{"formula": "tetragonal Zn2HgMgS4", "sg": "No. 121", "xc": "r²SCAN+rVV10", "cell volume V [Å³]": 344.0, "number of formula units Z": 2}
{"formula": "SrNb2O6", "sg": "Pbam", "xc": "PBE0-1/3", "cell volume V [Å³]": 237.4, "number of atoms in the cell": 18}
{"formula": "orthorhombic BiCl4", "sg": "No. 65", "xc": "PBE+D3(BJ)", "cell volume V (10 atoms) [Å³]": 288.5, "volume per atom [Å³]": 28.85}
{"formula": "cubic TiBi12O20", "sg": "No. 197", "xc": "r2SCAN meta-GGA", "cell volume V [Å³]": 1067, "number of atoms in the cell": 66}
{"formula": "rhombohedral CuScS2", "sg": "No. 166", "xc": "r2SCAN meta-GGA", "cell volume V (hexagonal axes, Z = 3) [Å³]": 261.5}
{"formula": "monoclinic bismuth sulfide", "sg": "No. 14", "xc": "r²SCAN+D3(BJ)", "cell volume V (20 atoms) [Å³]": 508.3}
{"formula": "cubic MoKCs2Cl6", "sg": "No. 225", "xc": "DFT-LDA", "cell volume V [Å³]": 1114, "number of formula units Z": 4}
{"formula": "DySI", "sg": "R-3m", "xc": "DFT (PBE)", "cell volume V (hexagonal axes, 18 atoms) [Å³]": 621.5, "volume per atom [Å³]": 34.53}
{"formula": "CsRbCd2SbP", "sg": "P-3m1", "xc": "PET-OMat-S (machine-learned potential)", "cell volume V [Å³]": 443.3, "number of atoms in the cell": 12}
{"formula": "trigonal Au3CsPCl", "sg": "No. 156", "xc": "PET-MAD-S 1.6+D3(BJ) (machine-learned potential)", "remark": "doubtful: it relaxed to a cell whose proportions differ from the given one's by over 8%", "cell volume V [Å³]": 169.1, "number of atoms in the cell": 6}
{"formula": "rhombohedral YMg2SbO6", "sg": "No. 146", "xc": "DFT (PBEsol)", "cell volume V (hexagonal axes) [Å³]": 349.6, "number of atoms in the cell": 30, "volume per atom [Å³]": 11.65}
{"formula": "beta-magnesium molybdate", "sg": "No. 12", "xc": "PET-OMATPES (a learned potential that was trained on r²SCAN), at its own relaxed structure and not DFT's", "cell volume V (Z = 8) [Å³]": 639.8}